GaAs/Hg₀.₂₅Zn₀.₇₅S₀.₄₃₇₅Te₀.₅₆₂₅ heterojunction, strained to GaAs₀.₇₅Sb₀.₂₅ (110) / HSE06+SOC (remark: this method failed a lab check: barrier for electrons) / electron barrier from the first layer into the second 0.206 eV
BiSb₃P₄O₄ [P1, No. 1] / MACE-MPA-0+D3(BJ) (machine-learned potential) (remark: without LO-TO splitting) / top optical phonon 866 cm-1
Mo₆FeNi₃N₂ [P2₁, No. 4] / r²SCAN / electrons per atom (filled shells, Mo 4d) 5.1 / band centre from the Fermi level (filled shells, Mo 4d) -3.03 eV / electrons per atom (filled shells, Fe 3d) 6.6 / band centre from the Fermi level (filled shells, Fe 3d) -2.99 eV / electrons per atom (filled shells, Ni 3d) 8.8 / band centre from the Fermi level (filled shells, Ni 3d) -2.04 eV
hcp Ni [P63/mmc], +3% shear strain between [1-100] and [11-20] / CHGNet 0.3.0 (machine-learned potential) / lowest optical phonon at the zone centre (negative if imaginary) 149.3 cm⁻¹
BAsO₃ [P-1, No. 2] / r²SCAN+rVV10 / electron mass (at 10° from [11−1]) 1.1 m_e / electron mass (at 26° from b) 2.1 m_e / electron mass (at 8° from [101]) 2.5 m_e
Ti₄NiAu [P4/mmm, No. 123] / r²SCAN / net moment 0.00 μB/atom
WC/c-BN(001) / r²SCAN with HSE06 band edges (remark: this method failed its lab check) / electron barrier 1.90 eV / hole barrier 3.88 eV
CuAu-I ordered In₀.₅Ga₀.₅As, Si_Ga–Si_Ga complex, ordered alloy / HSE (remark: Si_Ga–Si_Ga(+2) can rearrange into a lower defect) / binding energy (positive if they attract) (Si_Ga(+1) + Si_Ga(+1) → Si_Ga–Si_Ga(+2)) -0.30 eV
ScPd₂In₂ [P-3m1, No. 164] / r²SCAN / plasma frequency 4.74 eV / rms Fermi velocity 7.42 ×10⁵ m/s / resistivity times mean free path 16.7 ×10⁻¹⁶ Ω m² / lowest plasma frequency 4.11 eV / highest plasma frequency 5.80 eV / resistivity times mean free path along best axis 11.0 ×10⁻¹⁶ Ω m²
K₂OsF₆ [P-3m1, No. 164] / r²SCAN shifted to the HSE06 gap / theoretical onset above band gap 0.05 eV / onset of direct absorption at 10 per μm 6.77 eV / direct absorption at 589 nm 0.00 per μm / efficiency of an ideal solar cell 0.5 μm thick by direct absorption 3.2 %
Co4Rh3 [I4/mmm] / r²SCAN / mean Bader basin volume (Co) 10.8 Å³ / mean Bader basin volume (Rh) 14.4 Å³
ordered ZrTe₀.₅Se₁.₅ [Cc, No. 9] / r²SCAN+rVV10 shifted to the HSE06 gap / refractive index at long wavelengths 3.45 / electronic permittivity 11.9 / refractive index at 589 nm 3.70 / birefringence at long wavelengths 0.823 / birefringence at 589 nm 0.666 / onset of direct absorption at 1 per μm 1.31 eV
CaY5In6 [Immm] / r²SCAN / states at the Fermi level per eV per atom of its element (Ca 3d) 0.25 / states at the Fermi level per eV per atom of its element (Y 4d) 0.70 / states at the Fermi level per eV per atom of its element (In 5s) 0.046 / states at the Fermi level per eV per atom of its element (In 5p) 0.21
Nb₄Ru₅Ir₄ [I4/m, No. 87] / r²SCAN / states at the Fermi level per eV per atom of its element (Nb 4d) 0.42 / states at the Fermi level per eV per atom of its element (Ru 4d) 0.62 / states at the Fermi level per eV per atom of its element (Ir 5d) 0.58
ScAu₂Zn [P4/mmm, No. 123] / r²SCAN / width of hyperbolic range 0.00 eV / mean interband ε2 from 800 to 2500 nm 35
marcasite-type RuTe₂ [Pnnm, No. 58], As_Te defect / DD-RSH-CAM (remark: further charges may be stable) / transition level above valence band (0/-1) 0.01 eV / transition level below conduction band (0/-1) 0.94 eV
beta-WO₃ [Pbcn, No. 60], +3.6% axial strain in the [001] direction / PET-OMat-S (machine-learned potential) (remark: doubtful) / energy relative to the unstrained cell 11.49 meV/atom / uniaxial stress, positive in tension 5.976 GPa
Ba₂Mg₃AgGe₄ [P-4m2, No. 115] / r²SCAN / colour CIELAB (L*) 66 / colour CIELAB (a*) -1 / colour CIELAB (b*) -11 / colour CIELAB (C*) 11
Pt₃HgO₆ [Cmmm, No. 65] / PET-OMat-S+D3(BJ) (machine-learned potential) / lowest optical phonon at the zone centre (negative if imaginary) 75.26 cm⁻¹ / mean lattice thermal conductivity at 300 K 28.72 W/(m K) / mean lattice thermal conductivity at 300 K with a single isotope of each element 29.14 W/(m K)
Fm-3m Au(111) on top of Fd-3m Ge(111), fit 3 / r²SCAN+rVV10 (remark: this method failed a lab check: work of separation) / work of separation 2.12 J/m²
Mn4CoPtNi4 [P4/m], +3% biaxial strain in the (001) plane / optB86b-vdW (remark: not the ground state) / theoretical band gap 0.00 eV
TlAsO₃ [R-3, No. 148] / r²SCAN / net moment 0.00 μB/atom
Cs₂TaAt₆ [I4/mmm, No. 139] / r²SCAN+rVV10 / electrons per atom (filled shells, Cs 5p) 6.0 / band centre from the valence band top (filled shells, Cs 5p) -9.03 eV / electrons per atom (filled shells, Ta 5d) 3.7 / band centre from the valence band top (filled shells, Ta 5d) -3.09 eV / electrons per atom (filled shells, At 6p) 5.3 / band centre from the valence band top (filled shells, At 6p) -2.70 eV
SbRh₃ [Pm-3m, No. 221] / SCAN / energy of formation -0.27 eV/atom
La₂CuZnO₆ [R-3, No. 148] / r²SCAN / volume 11.7 Å³/atom
Pb2ZnSeTe2 [I-4m2] / GGA-PBEsol / lowest optical phonon at the zone centre (negative if imaginary) -29.86 cm⁻¹
Sc₄MnRh₅ [P4/mmm, No. 123] / r²SCAN / volume 16.0 Å³/atom
CsAs₃O₈ [C2/c, No. 15], electron transport / HSE06+SOC / highest power factor over relaxation time (300 K) 2.9 ×10¹⁰ W/(m K² s) / highest power factor over relaxation time (600 K) 7.8 ×10¹⁰ W/(m K² s) / highest power factor over relaxation time (900 K) 14 ×10¹⁰ W/(m K² s)
Sr₈Rh₃TaO₁₆ [I-4, No. 82] / r²SCAN / bulk over shear modulus 2.22 / longitudinal sound speed 5.97 km/s / transverse sound speed 3.17 km/s / mean sound speed 3.54 km/s / Debye temperature 439 K / minimum lattice thermal conductivity 1.2 W/(m K)
BaCa₂La [R3m, No. 160] / r²SCAN / electrons per atom (filled shells, Ba 5p) 6.0 / band centre from the Fermi level (filled shells, Ba 5p) -14.41 eV / electrons per atom (filled shells, La 5d) 2.5 / band centre from the Fermi level (filled shells, La 5d) -0.83 eV / electrons per atom (filled shells, La 4f) 0.1 / band centre from the Fermi level (filled shells, La 4f) -0.65 eV
I-42d AgInTe₂(001)/P2₁/c Ag₂SiS₃(001) heterostructure / r²SCAN+rVV10 with HSE06 band edges / valence offset (film less substrate) 0.735 eV / conduction offset (film less substrate) -0.975 eV
GaZr₄N₄ [Cmcm, No. 63] / r²SCAN / bulk modulus 195 GPa